According to DFT-r2SCAN, triclinic SrMoON2 (P1, triclinic) has a Pugh's ratio B/G of 1.84, a vl of 6.08 km s⁻¹, a transverse sound velocity of 3.41 km s⁻¹, an average sound speed v_avg of 3.80 km s⁻¹, a ΘD of 480 K and a minimum lattice thermal conductivity of 1.3 W/(m K).
According to r2SCAN+rVV10 with HSE06 band edges, a film of rhombohedral KHoS2(0001) on cubic ZnSe(111)A, coincidence cell 2 (remark: 4f levels left out) has a valence band offset (KHoS2 relative to ZnSe) of 1.49 eV and a conduction band offset (KHoS2 relative to ZnSe) of 2.33 eV.
At the DFT-r2SCAN level, orthorhombic tantalum niobium tungsten boride Ta2NbWB4 (Amm2, orthorhombic) shows a ħω_p of 5.31 eV, a root mean square (RMS) electron velocity on the Fermi surface of 6.60 ×10⁵ m/s, a ρ0 × λ of 11.9 ×10⁻¹⁶ Ω m², a minimum plasma frequency of 4.64 eV, a maximum Drude plasma frequency of 5.84 eV and a ρ0λ along the best axis of 9.92 ×10⁻¹⁶ Ω m².
According to DFT-PBEsol, rhombohedral CuTePSe (R3m, rhombohedral) has a formation energy per atom of 0.08 eV per atom.
At the r2SCAN+U level, triclinic strontium indium chromium fluoride SrIn2CrF8 (P-1, triclinic) shows an effective density of states for holes at room temperature of 6.8e+20 per cm³, a separation of the two highest valence bands in the VBM spin channel of 0.43 eV and an absolute energy difference between the majority- and minority-spin VBMs of 0.94 eV.
According to r2SCAN+rVV10, Sr6BiSb2As (P21/c) has a C11 of 47.5 GPa, a C12 of 25.0 GPa, a C13 of 17.4 GPa, a C22 of 64.2 GPa, a C23 of 19.9 GPa and a C33 of 36.7 GPa.
At the DFT-r2SCAN level, hexagonal copper germanide Cu10Ge3 (P63/m, hexagonal) shows a shortest Cu–Cu distance of 2.44 Å and a Cu–Ge nearest-neighbor distance of 2.49 Å.
At the r2SCAN with spin–orbit coupling level, orthorhombic intermetallic NbVGa (Imma, orthorhombic) shows a local orbital moment on V for spin quantisation along the c axis of -0.018 μ_B.
According to r2SCAN+rVV10, monoclinic potassium calcium chloride K2Ca3Cl8 (C2/m, monoclinic) has a K-site Vzz of -0.87 ×10²¹ V/m², an asymmetry parameter η of the K EFG tensor of 0.02, an abs(CQ) for K of 1.27 MHz and a frequency of the uppermost K NQR line of 0.637 MHz.
According to DFT-r2SCAN, InNb3O9 (P21) has a bulk modulus B of 92 GPa.
According to DFT-r2SCAN, tetragonal intermetallic CaTi2Rh2 (I4/mmm, tetragonal) has a Re εr at 633 nm wavelength of 2.2 and an optical dielectric constant (imaginary part, 633 nm) of 16.
According to r2SCAN+SOC, a neutral Zn vacancy in Ca2LaZn2Ga2 (R-3m) (28-atom cell) has a N(E) within ~0.4 eV of EF of 0.560 states/eV per atom.
At the DFT-r2SCAN level, rhombohedral calcium europium uranium oxide CaEuU2O8 (R-3m, rhombohedral) shows a C11 of 238 GPa, a C12 of 144 GPa, a C13 of 112 GPa, a C33 of 251 GPa, a C44 of 94.5 GPa and a C14 of -30.3 GPa.
According to DFT-r2SCAN, CsPbBi (C2221) has a magnetic moment of 0.00 Bohr magnetons per atom.
At the DFT-r2SCAN level, HfTaCAs (P63mc) shows a Ta–C nearest-neighbor distance of 2.25 Å, a Hf–C nearest-neighbor distance of 2.29 Å and a Ta–As nearest-neighbor distance of 2.63 Å.
According to DFT-r2SCAN, the (201) surface of La2MgPd2 (P4/mbm) (ending in Pd over La) has a mean in-plane tensile surface stress of 0.5 N/m.